Calculated properties

At the r2SCAN level, TaNb6Pd (Pm-3) shows a Ta-5d N(E$_F$) per eV per Ta atom of 1.27, a Nb-4d N(E$_F$) per eV per Nb atom of 1.47 and a Pd-4d N(E$_F$) per eV per Pd atom of 0.58.

At the r2SCAN level, PdAg$_2$Zn$_5$ (#139) shows a Pd-4d N(E$_F$) per eV per Pd atom of 0.18, an Ag-4d N(E$_F$) per eV per Ag atom of 0.036 and a Zn-3d N(E$_F$) per eV per Zn atom of 0.005.

At the r2SCAN level, Y$_2$Al$_2$Ge (#63) shows an Y-4d N(E$_F$) per eV per Y atom of 0.86, an Al-3p N(E$_F$) per eV per Al atom of 0.23, a Ge-4s N(E$_F$) per eV per Ge atom of 0.007 and a Ge-4p N(E$_F$) per eV per Ge atom of 0.10.

According to r2SCAN, HfZn$_{22}$ (#227) has a Hf-5d N(E$_F$) per eV per Hf atom of 0.61 and a Zn-3d N(E$_F$) per eV per Zn atom of 0.004.

At the r2SCAN level, Sc$_4$InSnN$_2$ (#187) shows a Sc-3d N(E$_F$) per eV per Sc atom of 0.72, an In-5s N(E$_F$) per eV per In atom of 0.040, an In-5p N(E$_F$) per eV per In atom of 0.28, a Sn-5s N(E$_F$) per eV per Sn atom of 0.019, a Sn-5p N(E$_F$) per eV per Sn atom of 0.15 and a N-2p N(E$_F$) per eV per N atom of 0.028.

At the r2SCAN level, MnCoP (#62) shows a Mn-3d N(E$_F$) per eV per Mn atom of 0.35, a Co-3d N(E$_F$) per eV per Co atom of 0.39 and a P-3p N(E$_F$) per eV per P atom of 0.072.

At the r2SCAN level, Cu$_{10}$Zn (#12) shows a Cu-3d N(E$_F$) per eV per Cu atom of 0.096 and a Zn-3d N(E$_F$) per eV per Zn atom of 0.009.

At the r2SCAN level, Ba$_2$Ru$_3$O$_9$ (#197) shows a Ba-5d N(E$_F$) per eV per Ba atom of 0.014, a Ru-4d N(E$_F$) per eV per Ru atom of 0.35 and an O-2p N(E$_F$) per eV per O atom of 0.067.

According to r2SCAN, YPdCuSn2 (I-4m2) has an Y-4d N(E$_F$) per eV per Y atom of 0.61, a Pd-4d N(E$_F$) per eV per Pd atom of 0.20, a Cu-3d N(E$_F$) per eV per Cu atom of 0.10, a Sn-5s N(E$_F$) per eV per Sn atom of 0.043 and a Sn-5p N(E$_F$) per eV per Sn atom of 0.29.

According to r2SCAN, Ni8GaSb2 (C2/m) has a Ni-3d N(E$_F$) per eV per Ni atom of 0.82, a Ga-4s N(E$_F$) per eV per Ga atom of 0.053, a Ga-4p N(E$_F$) per eV per Ga atom of 0.22, a Sb-5s N(E$_F$) per eV per Sb atom of 0.092 and a Sb-5p N(E$_F$) per eV per Sb atom of 0.33.

According to r2SCAN, BaAgSi (#71) has a Ba-5d N(E$_F$) per eV per Ba atom of 0.62, an Ag-4d N(E$_F$) per eV per Ag atom of 0.052 and a Si-3p N(E$_F$) per eV per Si atom of 0.72.

According to r2SCAN+rVV10, Pt$_5$RhSe$_{12}$ (#12) has a Pt-5d N(E$_F$) per eV per Pt atom of 0.080, a Rh-4d N(E$_F$) per eV per Rh atom of 0.26 and a Se-4p N(E$_F$) per eV per Se atom of 0.24.

At the r2SCAN level, Ti$_5$Ir$_6$Cu (#71) shows a Ti-3d N(E$_F$) per eV per Ti atom of 0.77, an Ir-5d N(E$_F$) per eV per Ir atom of 0.29 and a Cu-3d N(E$_F$) per eV per Cu atom of 0.16.

According to r2SCAN, ScMg$_3$Pt$_{12}$ (#123) has a Sc-3d N(E$_F$) per eV per Sc atom of 0.33 and a Pt-5d N(E$_F$) per eV per Pt atom of 0.87.

According to r2SCAN, LaMnNiC$_2$ (#119) has a La-5d N(E$_F$) per eV per La atom of 0.55, a La-4f N(E$_F$) per eV per La atom of 0.099, a Mn-3d N(E$_F$) per eV per Mn atom of 0.81, a Ni-3d N(E$_F$) per eV per Ni atom of 0.22 and a C-2p N(E$_F$) per eV per C atom of 0.13.

According to r2SCAN, TiGeSi (#43) has a Ti-3d N(E$_F$) per eV per Ti atom of 0.75, a Ge-4s N(E$_F$) per eV per Ge atom of 0.014, a Ge-4p N(E$_F$) per eV per Ge atom of 0.13 and a Si-3p N(E$_F$) per eV per Si atom of 0.13.

According to r2SCAN, Ca5Rh2Au2 (Cmce) has a Ca-3d N(E$_F$) per eV per Ca atom of 0.26, a Rh-4d N(E$_F$) per eV per Rh atom of 0.55 and an Au-5d N(E$_F$) per eV per Au atom of 0.012.

According to r2SCAN, Sr$_3$Si$_5$ (#43) has a Sr-4d N(E$_F$) per eV per Sr atom of 0.15 and a Si-3p N(E$_F$) per eV per Si atom of 0.18.

According to r2SCAN, Pd$_8$Zn$_2$Se (#123) has a Pd-4d N(E$_F$) per eV per Pd atom of 0.63, a Zn-3d N(E$_F$) per eV per Zn atom of 0.012 and a Se-4p N(E$_F$) per eV per Se atom of 0.37.

At the r2SCAN level, Ba$_2$CaPt$_4$Sn$_3$ (#115) shows a Ba-5d N(E$_F$) per eV per Ba atom of 0.68, a Ca-3d N(E$_F$) per eV per Ca atom of 0.35, a Pt-5d N(E$_F$) per eV per Pt atom of 0.32, a Sn-5s N(E$_F$) per eV per Sn atom of 0.045 and a Sn-5p N(E$_F$) per eV per Sn atom of 0.72.

According to r2SCAN, Mg$_2$NiAl$_3$ (#194) has a Ni-3d N(E$_F$) per eV per Ni atom of 0.26 and an Al-3p N(E$_F$) per eV per Al atom of 0.29.

According to r2SCAN+U+rVV10, ZnNi$_2$O$_3$(O$_2$) (#59) has a Zn-3d N(E$_F$) per eV per Zn atom of 0.015, a Ni-3d N(E$_F$) per eV per Ni atom of 0.19 and an O-2p N(E$_F$) per eV per O atom of 0.14.

According to r2SCAN, TaFeNiAl (#216) has a Ta-5d N(E$_F$) per eV per Ta atom of 0.31, a Fe-3d N(E$_F$) per eV per Fe atom of 0.18, a Ni-3d N(E$_F$) per eV per Ni atom of 0.16 and an Al-3p N(E$_F$) per eV per Al atom of 0.093.

According to r2SCAN, Hf$_2$RhPd$_5$ (#55) has a Hf-5d N(E$_F$) per eV per Hf atom of 0.19, a Rh-4d N(E$_F$) per eV per Rh atom of 0.90 and a Pd-4d N(E$_F$) per eV per Pd atom of 0.30.